Calculated properties

DFT-r2SCAN predicts that the 193Ir Mössbauer effect in IrCu5 (C2/m, monoclinic) has an isomer shift against Ir metal (Ir) of 0.39 mm/s.

DFT-r2SCAN gives YAg2CuF8 (P-1) an elastic constant (C24) of 3.8 GPa, an elastic constant (C25) of 1.2 GPa, an elastic constant (C26) of -10.7 GPa, an elastic constant (C34) of -5.7 GPa, an elastic constant (C35) of 0.5 GPa and an elastic constant (C36) of -1.4 GPa.